Computed values

crystal	space group	functional	remark	result
zinc-blende AlP	F-43m, cubic	HSE06 hybrid DFT	-	unit cell volume 163.7 Å³; number of atoms in the cell 8
GaAlBP3	Imm2, orthorhombic	MACE-MPA-0 (machine-learned potential)	-	unit cell volume (Z = 2) 209.9 Å³
GaSi	P-1, triclinic	r2SCAN meta-GGA	-	unit cell volume (Z = 40) 1619 Å³; volume per atom 20.24 Å³
Sn2GeSSe5	P3m1, trigonal	DFT-LDA	-	unit cell volume 206.4 Å³; number of formula units Z 1; volume per atom 22.93 Å³
CsNaF3	C2/m, monoclinic	r2SCAN meta-GGA	-	unit cell volume 387.8 Å³; number of atoms in the cell 20
(SCl2)(POCl3)	P-1, triclinic	r2SCAN+rVV10	-	unit cell volume (Z = 2) 398.7 Å³
CoNiAuAgSn4	Cm	r2SCAN meta-GGA	-	unit cell volume 312.3 Å³; number of atoms in the cell 16
monoclinic LaTaO4	P21/c	PET-OMAD-S (machine-learned potential)	doubtful: it relaxed to a cell whose proportions differ from the given one's by over 8%	unit cell volume (Z = 4) 347.7 Å³
GeO2	I-42d, tetragonal	r2SCAN meta-GGA	-	unit cell volume (12 atoms) 192.0 Å³; volume per atom 16.00 Å³
tetragonal SiS2	I-42d	PET-OMat-S (machine-learned potential)	-	unit cell volume (Z = 4) 279.2 Å³; volume per atom 23.26 Å³
Ga4AlBAs6	Cm, monoclinic	GGA-PBEsol	-	unit cell volume 505.6 Å³; number of formula units Z 2
CrNi2Cu	P4/mmm	r2SCAN meta-GGA	-	unit cell volume (Z = 1) 44.88 Å³; volume per atom 11.22 Å³
Cd3Sn2MgSe6	P4mm	rVV10	-	unit cell volume 343.2 Å³; number of atoms in the cell 12; volume per atom 28.60 Å³
Ba2Co2O5	P21/c, monoclinic	r2SCAN+U	-	unit cell volume (Z = 2) 284.6 Å³
C5H5CuN4	Pca21, orthorhombic	r2SCAN+rVV10	-	unit cell volume 607.2 Å³; number of atoms in the cell 60
BaZn2Si	R3m	HSE06 hybrid DFT	-	unit cell volume (hexagonal axes) 296.1 Å³; number of formula units Z 3; volume per atom 24.67 Å³
Al3PAs2	Imm2, orthorhombic	GFN1-xTB (tight binding)	-	unit cell volume 258.1 Å³; number of atoms in the cell 12; volume per atom 21.51 Å³
MnCo3	P-6m2, hexagonal	GGA-PBE	-	unit cell volume (4 atoms) 42.81 Å³
KCu4S3	P4/mmm, tetragonal	PET-OMAD-S (machine-learned potential)	-	unit cell volume 134.1 Å³; number of atoms in the cell 8
NbAl	Fd-3m, cubic	r2SCAN meta-GGA	-	unit cell volume 266.0 Å³; number of atoms in the cell 16; volume per atom 16.62 Å³
HgMg3Se3Te	P3m1, trigonal	HSE06 hybrid DFT	-	unit cell volume 229.1 Å³; number of atoms in the cell 8
HgGaSBr	P3m1, trigonal	r2SCAN+rVV10	-	unit cell volume (4 atoms) 106.4 Å³
Sc3Al2N5	I4/mmm, tetragonal	DFT-LDA	-	unit cell volume 198.7 Å³; number of formula units Z 2
RuPt2AgAl2	P-4m2, tetragonal	HSE06 hybrid DFT	-	unit cell volume (6 atoms) 104.6 Å³; volume per atom 17.44 Å³
MgHgSi2As4	Ama2, orthorhombic	N12	-	unit cell volume 751.3 Å³; number of formula units Z 4
Tl2Pt5S6	P21/c, monoclinic	r2SCAN meta-GGA	-	unit cell volume 546.3 Å³; number of formula units Z 2
BaSrCdP2	Cmc21	SevenNet-l3i5 (machine-learned potential)	-	unit cell volume 582.7 Å³; number of atoms in the cell 20; volume per atom 29.13 Å³
Rh3Sn2	P-3m1, trigonal	r2SCAN meta-GGA	-	unit cell volume (5 atoms) 89.00 Å³
In3PAs2	I-4m2	GGA-PBEsol	-	unit cell volume 327.3 Å³; number of formula units Z 2; volume per atom 27.28 Å³
Mg2Cd3S5	Cm	PET-OMat-S (machine-learned potential)	-	unit cell volume (20 atoms) 497.5 Å³; volume per atom 24.88 Å³
TaC2	P6/mmm, hexagonal	GGA-PBE	-	unit cell volume 27.59 Å³; number of atoms in the cell 3
Ca2LaVO6	Cmc21	r2SCAN meta-GGA	-	unit cell volume 588.0 Å³; number of formula units Z 4